C$_{16}$H$_{16}$Br$_{2}$O$_{4}$S$_{2}$ in C2/c was studied in r2SCAN+rVV10, where its mean electron mass equals 9.70 electron masses.
InZn$_{2}$CuS$_{4}$ in I-42m (lattice parameters set to CuZn$_{2}$GaS$_{4}$ values) was studied in DFT-HSE06, where its calculated smallest direct gap equals 2.329 eV.